Calculated properties

Compound; Space group; Case; Method; Remark; Result
CsSmSiS4; P212121, #19; substitutional phosphorus on the silicon site (PSi); r2SCAN+rVV10 with HSE06 band edges; -; "E_ZPL (hole capture, initial charge -1) 2.53 eV; E_rel (h⁺ capture at q = -1) 0.96 eV; mean phonon energy Eph for capture of a hole by the -1 charge state 26 meV; lower limit on the Huang–Rhys factor for hole capture by a center of charge -1 36.9; classical nonradiative hole-trapping barrier (defect charge -1 before capture) 0.64 eV; peak emission energy Eem for hole capture at charge -1 (if radiative) 1.57 eV"
orthorhombic LaRhO3 (001) on top of orthorhombic SrZrO3 (001); -; -; r2SCAN+rVV10; -; "work of separation 3.20 J m⁻²; closest atomic contact across the interface 2.05 Å; interface dipole barrier 0.10 eV"
In2ZrCl6; R-3; -; HLE17; -; orientationally averaged effective hole mass (harmonic average) 1.153 m_0
BaCu2GeSeS3; P1, #1; -; HSE06 hybrid DFT; -; "theoretical smallest direct gap 1.60 eV; theoretical SOC-corrected band gap 1.60 eV"
MgAl2S4; R-3m, #166; -; r2SCAN+rVV10; -; "shortest Al–S bond length 2.16 Å; shortest Mg–S bond length 2.54 Å"
3R-LaCuO2; -; substitutional zirconium on the lanthanum site (ZrLa); HSE06 hybrid DFT; -; "(-/+) defect level above the top of the valence band 3.31 eV; (-/+) defect level below the bottom of the conduction band 0.56 eV"
PCl3; P63, #173; at 1 gigapascals; DFT-LDA; -; minimum optical phonon frequency ω_min at the Γ point (imaginary modes negative) 70.93 cm⁻¹
VRhCoIr; Pmmm, #47; (001) biaxial strain, ε = +1.6%; r2SCAN meta-GGA; doubtful; strain energy 10.09 meV per atom
Ba6La2Ga4O15; Cc, #9; -; r2SCAN meta-GGA; -; "⟨V_Bader⟩(Ba) 23.4 Å^3; ⟨V_Bader⟩(La) 17.5 Å^3; ⟨V_Bader⟩(Ga) 8.6 Å^3; ⟨V_Bader⟩(O) 14.8 Å^3"
Mn2Fe; I4/mmm, #139; -; r2SCAN meta-GGA; -; "interband ε2 at 3 eV 13; interband ε2 at 5 eV 6.8"
ZrAl2; P6/mmm, #191; -; CHGNet 0.3.0 (machine-learned potential); -; minimum optical phonon frequency ω_min at the Γ point (imaginary modes negative) 80.92 cm⁻¹
MgCuAu3; C2/c, #15; -; r2SCAN meta-GGA; -; electronic density of states at the Fermi level N(EF) 0.27 per eV per atom
PdNiAuIn; Pmmm, #47; (001) biaxial strain, ε = -2%; r2SCAN meta-GGA; -; minimum optical phonon frequency ω_min at the Γ point (imaginary modes negative) 86.53 cm⁻¹
Sr2ScTaS6; P21/c, #14; -; r2SCAN+SOC; The undoped crystal's own electrons and holes change the coefficient by 10 μV/K or more up to 10¹⁸ per cm³ at 900 K, and the second set's often at heavier doping and lower temperature too. Those values hang on the gap, and on giving electrons and holes the same relaxation time. r2SCAN usually makes a gap too narrow. HSE06 gives these bands a gap of 1.62 eV; "Seebeck coefficient at zero doping and 600 K with 1/τ(E) ∝ DOS(E) 31 uV/K; Seebeck coefficient at zero doping and 900 K with 1/τ(E) ∝ DOS(E) -209 uV/K"
YH2Cl; R-3m, #166; -; r2SCAN+rVV10; -; "principal EFG component Vzz at the Y site 3.91 ×10²¹ V/m²; η of the EFG at Y 0.00; principal EFG component Vzz at the Cl site 0.122 ×10²¹ V/m²; η of the EFG at Cl 0.00; magnitude of e²qQ/h at the Cl site 0.240 MHz; highest Cl NQR frequency 0.120 MHz"
La12Co5Ni; C2/m; -; r2SCAN+rVV10; -; "shortest La–Co bond length 2.73 Å; shortest La–Ni bond length 2.81 Å"
TaV3C2As2; P3m1, #156; -; r2SCAN meta-GGA; -; "⟨V_Bader⟩(Ta) 12.1 Å^3; ⟨V_Bader⟩(V) 8.8 Å^3; ⟨V_Bader⟩(C) 11.4 Å^3; ⟨V_Bader⟩(As) 19.0 Å^3"
SnSi5N8; Pm, #6; -; HSE06 hybrid DFT; -; "a-axis length 7.714 Å; cell length b 2.980 Å; lattice parameter c 7.842 Å; density 3.915 g/cc; avg. NN distance rNN 1.745 Å; lattice parameter β (conventional cell) 119.2 °"
junction between Ge and In0.1875Ga0.8125As0.6875P0.3125, coherently strained to (110)-oriented Ge; -; -; HSE06+SOC; this method failed a lab check: barrier for electrons; conduction-band offset (second layer minus the first layer) 0.010 eV
La3ScO6; Cmc21, #36; -; r2SCAN meta-GGA; -; "NLO coefficient d_powder 2.79 pm/V; largest nonlinear optical coefficient d with fundamental and second harmonic polarised in the same direction 4.99 pm/V; Miller coefficient 0.093 pm/V"
BaNi2Rh; R-3m; -; r2SCAN meta-GGA; -; "Re(ε) at 633 nm -3.1; ε2 at 633 nm 14"
Mo2Re2S3Te5; P3m1, #156; at 1 gigapascals; r2SCAN+rVV10; -; average volume per atom 22.0 Å³ per atom
BaTeS3; Pnma, #62; -; r2SCAN+rVV10; -; "44 component of the elastic stiffness tensor in Voigt notation 15.7 GPa; 55 component of the elastic stiffness tensor in Voigt notation 25.7 GPa; 66 component of the elastic stiffness tensor in Voigt notation 12.6 GPa"
Ta2NiSe6; C2/m, #12; -; r2SCAN+rVV10; -; "Re(ε) at 633 nm 12; ε2 at 633 nm 9.1"
WP5O15; P21/m, #11; -; HSE06 hybrid DFT; -; max. abs. magnetic moment per W atom (within atomic spheres) 0.42 μ_B
ScNbMoGa; P4mm, #99; (110) biaxial strain, ε = +0.5%; HSE06 hybrid DFT; -; average volume per atom 17.7 Å³ per atom
Al2RuO6; P321; -; r2SCAN meta-GGA; -; "maximum local moment m_max 1.20 μ_B; saturation magnetic polarisation Js 0.28 T; abs(P(EF)) 100 %; E(lowest non-FM order) − E(FM) 12 meV per magnetic atom"
Sc3CoGa3Ge2; P31m, #157; -; DFT (PBEsol); -; N(E) within ~0.4 eV of EF 0.361 states/eV per atom
ZnTiMoO6; P21212; -; r2SCANh; -; "theoretical smallest direct gap 3.51 eV; theoretical SOC-corrected band gap 3.45 eV; density 5.23 g/cc; formation energy with respect to competing phases 36 meV per atom"
SrPdBi2; Cmcm, #63; -; r2SCAN+rVV10; -; "CIELAB lightness 74; a* (CIELAB colour) 5; CIELAB yellow-blue coordinate b* 9; chroma (C*ab) 10"
HfTiZn2; Fm-3m, #225; -; r2SCAN meta-GGA; -; "interband ε2 at 0.5 eV 51; interband ε2 at 0.75 eV 36; interband ε2 at 1 eV 32; interband ε2 at 1.25 eV 28; interband ε2 at 1.5 eV 28; interband ε2 at 2 eV 22"
FeNiPt2; P4/mmm, #123; -; r2SCAN meta-GGA; -; "small-sphere absorption in water over the 400–700 nm range 10 μm²/μm³; small-sphere absorption in water over the 700–1350 nm range 3.8 μm²/μm³"